Calculated properties

CaMgRh (Imma); r2SCAN meta-GGA; ΔE_hull: 55 meV atom⁻¹; cohesive energy per atom: 3.43 eV/atom; DOS at the Fermi level: 0.46 per eV per atom; unenhanced Sommerfeld coefficient γ: 3.27 mJ/(mol K²); calculated density: 4.47 g cm⁻³